DFT results

LiGaAl in Cmmm by r2SCAN → unit cell volume 188.6 Å³, number of atoms in the cell 12, volume per atom 15.72 Å³
CdZnSn<sub>2</sub>O<sub>6</sub> in R3 by PBE → unit cell volume (hexagonal axes) 380.4 Å³, number of formula units Z 3, volume per atom 12.68 Å³
YIrAl<sub>4</sub>Si<sub>2</sub> in P4/mmm by r2SCAN+SOC → unit cell volume (Z = 1) 141.3 Å³
BiNbSe4 in P-6m2 by optB88-vdW → unit cell volume (Z = 1) 157.2 Å³
Mo by PBE → unit cell volume 31.58 Å³, number of atoms in the cell 2
HfVNi<sub>2</sub>Ge<sub>4</sub> in P4mm by PET-OMat-S (machine-learned potential) → unit cell volume (8 atoms) 118.9 Å³
Cd<sub>3</sub>Be<sub>2</sub>O<sub>5</sub> in P-42<sub>1</sub>m by r2SCAN → unit cell volume (Z = 8) 859.2 Å³
In<sub>3</sub>PAs<sub>2</sub> in I-4m2 by GFN1-xTB (tight binding) → unit cell volume 330.4 Å³, number of formula units Z 2
ZrS<sub>2</sub> in P4<sub>2</sub>/nmc by PBE+D3(BJ) → unit cell volume 120.8 Å³, number of formula units Z 2
CaMn<sub>3</sub>Al<sub>9</sub> in C2/m by r2SCAN → unit cell volume (Z = 2) 416.8 Å³
Hf2SeS5 in Pm by r2SCAN+rVV10 → unit cell volume 168.5 Å³, number of formula units Z 1
SrPtGe<sub>2</sub> in R-3m by BEEF-vdW → unit cell volume (hexagonal axes) 271.7 Å³, number of formula units Z 3, volume per atom 22.64 Å³
α-ZrSi in Pnma by r2SCAN → unit cell volume 141.3 Å³, number of atoms in the cell 8
K5Ag4TbAu4F32 in No. 75 by r2SCAN → unit cell volume (46 atoms) 757.6 Å³
La<sub>2</sub>Mn<sub>2</sub>Ge<sub>3</sub>Si in I-4m2 by r2SCAN → unit cell volume 668.8 Å³, number of atoms in the cell 32, volume per atom 20.90 Å³
CsMn<sub>2</sub>F<sub>6</sub> in Fd-3m by PBE → unit cell volume 1230 Å³, number of formula units Z 8
Hf<sub>3</sub>VMoC<sub>5</sub> in Cm by HSE06 → unit cell volume (Z = 2) 223.8 Å³
V<sub>5</sub>PtC<sub>2</sub> in Immm by r2SCAN → unit cell volume (Z = 2) 183.0 Å³, volume per atom 11.44 Å³
V<sub>2</sub>NbCN<sub>2</sub> in Immm by PBEsol → unit cell volume (Z = 2) 111.9 Å³
Zr<sub>6</sub>PdIn in Pm-3 by PET-MAD-S 1.6 (machine-learned potential) → unit cell volume (8 atoms) 172.0 Å³
Ti4LiCu in Cmmm by PBEsol → unit cell volume 183.1 Å³, number of atoms in the cell 12, volume per atom 15.26 Å³
CaAgN in Fddd by r2SCAN+rVV10 → unit cell volume (Z = 16) 780.5 Å³
Hf<sub>3</sub>ScPd<sub>2</sub>Au<sub>6</sub> in I4mm by PBEsol → unit cell volume (Z = 2) 421.0 Å³
Tl<sub>3</sub>MgNi<sub>2</sub>F<sub>9</sub> in P-3m1 by r2SCAN+U → unit cell volume (Z = 1) 204.6 Å³